Y2Pt2In in Immm was studied in mBEEF, where its conventional cell volume equals 217.5 Å³ and its number of formula units Z equals 2. Within vdW-DF2, AuZn2Ga in P4/mmm (remark: doubtful: it relaxed to a cell whose proportions differ from the given one's by over 8%) is found to have a volume of the conventional unit cell (Z = 1) of 82.66 Å³.